formula & space group & functional & remark & result \\
\hline
W5Nb3Ta & Imm2, no. 44 & PET-OMat-S (machine-learned potential) & - & volume of the unit cell 306.0 Å³; number of atoms in the cell 18 \\
ScHfGe4 & Pm & BEEF-vdW & - & conventional cell volume (Z = 1) 110.3 Å³ \\
PtRu & P4/nmm, no. 129 & DFT (r2SCAN) & - & unit cell volume (Z = 2) 57.57 Å³; volume per atom 14.39 Å³ \\
cubic Laves phase Al2Yb & - & MACE-MPA-0 (a learned potential that was trained on PBE), at its own relaxed structure and not DFT's & - & unit cell volume (24 atoms) 496.8 Å³; volume per atom 20.70 Å³ \\
Mo2RuNb & Fm-3m, no. 225 & DFT (PBE) & - & unit cell volume (16 atoms) 253.0 Å³; volume per atom 15.81 Å³ \\
RbAl(SO4)2 & P-3 & r2SCAN+rVV10 & - & volume of the conventional unit cell (Z = 1) 157.4 Å³ \\
GaIn2Mg9 & P4/mmm, no. 123 & DFT (r2SCAN) & - & volume of the conventional unit cell (12 atoms) 258.0 Å³ \\
Rb4Li2BiSb & Amm2 & HSE12 & - & unit cell volume (Z = 2) 648.0 Å³ \\
zinc-blende AlP & - & DFT (r2SCAN) & - & volume of the unit cell (8 atoms) 164.2 Å³; volume per atom 20.53 Å³ \\
ZrSeS & P3m1, no. 156 & rev-vdW-DF2 & - & conventional cell volume 71.49 Å³; number of formula units Z 1 \\
AuCa2P & Fm-3m, no. 225 & SOGGA11 & - & volume of the unit cell 382.2 Å³; number of atoms in the cell 16; volume per atom 23.89 Å³ \\
Zn7Pt3 & Imm2, no. 44 & DFT (r2SCAN) & - & unit cell volume (80 atoms) 1401 Å³ \\
Ag2RbH2F & I4/mmm, no. 139 & DFT (r2SCAN) & - & volume of the unit cell 202.4 Å³; number of formula units Z 2 \\
ScSr2O3H & I4mm, no. 107 & MACE-MPA-0 (machine-learned potential) & - & unit cell volume 214.2 Å³; number of atoms in the cell 14; volume per atom 15.30 Å³ \\
SiC & Imm2, no. 44 & non-SCC DFTB (tight binding) & doubtful: it relaxed to a cell whose proportions differ from the given one's by over 8% & volume of the conventional unit cell (Z = 10) 229.8 Å³ \\
FeHoNdSi2 & C2/m, no. 12 & DFT (PBE) & - & unit cell volume 392.8 Å³; number of formula units Z 4 \\
Al2NiCo & P4/mmm, no. 123 & DFT (PBEsol) & - & volume of the unit cell (Z = 1) 46.08 Å³ \\
Cu2Pb6BaS8 & P4_332, no. 212 & DFT (r2SCAN) & - & volume of the unit cell (68 atoms) 1739 Å³; volume per atom 25.57 Å³ \\
NbAlCa2O6 & Fm-3m, no. 225 & vdW-DF2 & - & unit cell volume (Z = 4) 477.6 Å³ \\
HfTaNb & P4/nmm & DFT (r2SCAN) & - & cell volume (6 atoms) 116.5 Å³; volume per atom 19.42 Å³ \\
ZnMgSi2O6 orthopyroxene & - & DFT (r2SCAN) & - & unit-cell volume 864.0 Å³; number of formula units Z 8 \\
In3TiO6 & R3, no. 146 & DFT (PBE) & - & volume of the unit cell (hexagonal axes, Z = 3) 381.6 Å³ \\
Sn3Ge4Si3 & Cm, no. 8 & DFT (PBEsol) & - & unit-cell volume (20 atoms) 506.9 Å³ \\
GaAgO2 & P3m1, no. 156 & MACE-MPA-0 (machine-learned potential) & - & unit cell volume (4 atoms) 55.41 Å³ \\